* LaWB4 (space group Cmmm): r2SCAN G 168 GPa, Young modulus 393 GPa
* ZrPtSn intermetallic (space group No. 216): r2SCAN G 70 GPa, Young modulus 182 GPa
* erbium nickel phosphide (ErNi4P2) (space group No. 136): r2SCAN G 85 GPa, Young modulus 222 GPa
* zirconium beryllium boride (Zr3BeB5) (space group No. 155): r2SCAN G 218 GPa, Young modulus 492 GPa
* magnesium iridium indium boride (Mg2Ir4In2B) (space group No. 139): r2SCAN G 65.9 GPa, Young modulus 175 GPa, negative ratio of transverse to axial strain 0.33, ρ 12.8 g cm⁻³, bulk modulus under hydrostatic loading 169 GPa, universal anisotropy index (5G_V/GR + KV/KR − 6) 0.88
* tetragonal antiperovskite Cr3AsN: r2SCAN G 97 GPa, Young modulus 240 GPa
* VW6Cr intermetallic (space group No. 65): r2SCAN G 143 GPa, Young modulus 370 GPa, negative ratio of transverse to axial strain 0.29, ρ 16.6 g cm⁻³, bulk modulus under hydrostatic loading 298 GPa, universal anisotropy index (5G_V/GR + KV/KR − 6) 0.07
* potassium selenide (K2Se2) (space group No. 189): r2SCAN+rVV10 G 9.8 GPa, Young modulus 25.1 GPa, negative ratio of transverse to axial strain 0.28, ρ 2.90 g cm⁻³, bulk modulus under hydrostatic loading 19.0 GPa, universal anisotropy index (5G_V/GR + KV/KR − 6) 0.16
* BaIr2Al9 intermetallic (space group No. 191): r2SCAN G 61.0 GPa, Young modulus 150 GPa, negative ratio of transverse to axial strain 0.23, ρ 5.45 g cm⁻³, bulk modulus under hydrostatic loading 93.2 GPa, universal anisotropy index (5G_V/GR + KV/KR − 6) 0.14
* barium nickel tantalum oxide (Ba2NiTaO6) (space group No. 225): r2SCAN+U G 70.2 GPa, Young modulus 180 GPa, negative ratio of transverse to axial strain 0.28, ρ 7.73 g cm⁻³, bulk modulus under hydrostatic loading 137 GPa, universal anisotropy index (5G_V/GR + KV/KR − 6) 0.89
* zirconium tantalum carbide (ZrTaC2) (space group No. 141): r2SCAN G 207 GPa, Young modulus 501 GPa
* Mg2Ir3PtSn4 intermetallic (space group No. 115): r2SCAN G 25.1 GPa, Young modulus 70.4 GPa, negative ratio of transverse to axial strain 0.40, ρ 10.5 g cm⁻³, bulk modulus under hydrostatic loading 118 GPa, universal anisotropy index (5G_V/GR + KV/KR − 6) 1.1